Simulation summary

compound & space group & method & result \\
\hline
Zn4Al & Cmmm & DFT (PBEsol) & cell volume (10 atoms) 160.5 Å³ \\
titanium(IV) selenide & P$\bar{3}$1m, no. 162 & r²SCAN+rVV10 & unit cell volume 194.4 Å³; number of atoms in the cell 9; volume per atom 21.60 Å³ \\
HgLi$_{2}$GeS$_{2}$Se$_{2}$ & Fmm2, no. 42 & r2SCAN meta-GGA & volume of the conventional unit cell (32 atoms) 733.3 Å³ \\
Ti$_{2}$SrO$_{5}$ & Cmmm, no. 65 & r2SCAN meta-GGA & volume of the conventional unit cell (16 atoms) 184.0 Å³; volume per atom 11.50 Å³ \\
disilver sulfide & Fm$\bar{3}$m, no. 225 & DFT (PBEsol) & unit-cell volume (12 atoms) 226.5 Å³ \\
gallium orthotantalate & C2/m, no. 12 & SOGGA & unit cell volume (Z = 4) 299.8 Å³ \\
wolfram & Im$\bar{3}$m, no. 229 & EAM (force field) & cell volume 31.70 Å³; number of atoms in the cell 2; volume per atom 15.85 Å³ \\
KBaCaTaO5 & P4/nmm & DFT (PBE) & volume of the unit cell (18 atoms) 293.8 Å³; volume per atom 16.32 Å³ \\
La2Al3In & Pmm2 & PET-OMat-S (machine-learned potential) & unit-cell volume 152.1 Å³; number of formula units Z 1; volume per atom 25.35 Å³ \\
AlGaCu$_{2}$Te$_{4}$ & I$\bar{4}$2m, no. 121 & r²SCAN+rVV10 & cell volume V (16 atoms) 431.2 Å³ \\
In$_{4}$NaK$_{2}$RbO$_{8}$ & R$\bar{3}$m, no. 166 & r²SCANh & cell volume V (hexagonal axes) 674.9 Å³; number of atoms in the cell 48 \\
Fe3Rh & Pm-3n & DFT (PBE) & volume of the unit cell (Z = 2) 102.7 Å³; volume per atom 12.84 Å³ \\
cubic barium difluoride & Fm$\bar{3}$m, no. 225 & WC & conventional cell volume (Z = 4) 233.2 Å³ \\
Pd$_{2}$Ni$_{9}$Fe & P4/mmm, no. 123 & PET-OMat-S (machine-learned potential) & unit cell volume 140.0 Å³; number of formula units Z 1; volume per atom 11.67 Å³ \\
Sc4KGeS4 & R-3m & r2SCAN meta-GGA & unit cell volume (hexagonal axes) 615.0 Å³; number of atoms in the cell 30; volume per atom 20.50 Å³ \\
Sr$_{4}$N$_{4}$ClF & C2, no. 5 & SevenNet-l3i5 (machine-learned potential) & unit-cell volume 402.2 Å³; number of atoms in the cell 20 \\
CuNb$_{7}$ & I4/mmm, no. 139 & DFT (PBEsol) & cell volume V 270.0 Å³; number of atoms in the cell 16 \\
CaRhH7 & Imm2 & r2SCAN meta-GGA & unit cell volume 179.1 Å³; number of formula units Z 2 \\
FeNi2Cu & P4/mmm & r2SCAN meta-GGA & volume of the unit cell (Z = 1) 44.24 Å³; volume per atom 11.06 Å³ \\
lanthanum orthotantalate & I4$_{1}$/a, no. 88 & r2SCAN meta-GGA & unit-cell volume 339.6 Å³; number of atoms in the cell 24 \\
ZnLaNi2As2 & P-3m1 & DFT-LDA & volume of the conventional unit cell 96.27 Å³; number of atoms in the cell 6 \\
CaSr$_{5}$ & P4/mmm, no. 123 & r²SCAN-L & volume of the conventional unit cell 311.6 Å³; number of formula units Z 1 \\
GaAlS3 & R3c & DFT (PBEsol) & unit cell volume (hexagonal axes) 528.9 Å³; number of formula units Z 6 \\
VPt & P4/nmm & DFT (PBEsol) & cell volume V 56.55 Å³; number of atoms in the cell 4 \\
titanium(IV) oxide & P6$_{3}$/mmc, no. 194 & PET-OMat-S (machine-learned potential) & volume of the unit cell 297.5 Å³; number of atoms in the cell 12 \\
WHfO$_{4}$ & Cmmm, no. 65 & PET-MAD-S 1.6 (machine-learned potential) & conventional cell volume (Z = 2) 143.3 Å³; volume per atom 11.94 Å³ \\
SrSe$_{2}$ & C2/c, no. 15 & DFT-LDA & cell volume V (12 atoms) 324.5 Å³ \\
indium gallium zinc oxide & R3m, no. 160 & r2SCAN meta-GGA & unit cell volume (hexagonal axes) 246.1 Å³; number of formula units Z 3; volume per atom 11.72 Å³ \\
CsAgAu2Se2 & P-1 & HSE06 hybrid DFT & cell volume V (Z = 1) 209.5 Å³; volume per atom 34.92 Å³ \\
MnCuLaGe$_{2}$ & I$\bar{4}$m2, no. 119 & r2SCAN meta-GGA & unit-cell volume 189.6 Å³; number of atoms in the cell 10 \\
Na$_{2}$KAs & Fm$\bar{3}$m, no. 225 & SevenNet-l3i5+D3(BJ) (machine-learned potential) & cell volume V (16 atoms) 383.6 Å³; volume per atom 23.97 Å³ \\
Pd$_{3}$LaB & Pm$\bar{3}$m, no. 221 & HISS & unit cell volume (Z = 1) 84.43 Å³ \\